DFT results

Task: estimate the DD-RSH-CAM result for monoclinic ordered AlTa$_{0.5}$Nb$_{0.5}$O$_4$ (P2, No. 3).
Answer: absorption edge at α = 10 μm⁻¹ 6.364 eV, reflectivity R(λ = 589 nm) 11.38 %, refractive index at 589 nm 2.018, 589 nm extinction coefficient 0.000, refractive index at 193 nm 2.876 and 193 nm extinction coefficient 0.208

Task: estimate the PBEsol result for monoclinic Al$_2$Mg$_3$P$_4$ (C2/c, No. 15) (at 6 GPa).
Answer: absorption edge at α = 10 μm⁻¹ 2.525 eV, reflectivity R(λ = 589 nm) 35.62 %, refractive index at 589 nm 3.955, 589 nm extinction coefficient 0.139, refractive index at 193 nm 1.191 and 193 nm extinction coefficient 2.833

Task: estimate the PBEsol result for beta-MoSi$_2$ (P6$_2$22, No. 180) (-0.5% uniaxial strain along [11-20]).
Answer: absorption edge at α = 10 μm⁻¹ 1.213 eV, reflectivity R(λ = 589 nm) 55.25 %, refractive index at 589 nm 5.049, 589 nm extinction coefficient 2.923, refractive index at 193 nm 2.158 and 193 nm extinction coefficient 3.684
Measurements on unstrained MoSi2 (C11b, I4/mmm) find a refractive index of 3.684 (single crystal, at 400 nm, in the basal plane, ellipsometry).

Q: What does TASK give for tetragonal CaO$_3$Sn (P4/mbm, No. 127) (on the lattice of CaZrO3)?
A: The absorption edge at α = 10 μm⁻¹ is 4.791 eV, the reflectivity R(λ = 589 nm) is 8.815 %, the refractive index at 589 nm is 1.845, the 589 nm extinction coefficient is 0.000, the refractive index at 193 nm is 2.065 and the 193 nm extinction coefficient is 0.326.